First-principles data

With DFT-r2SCAN, we obtain for monoclinic SrZn(SeO3)2 (space group P21/c) a C46 of 2.2 GPa.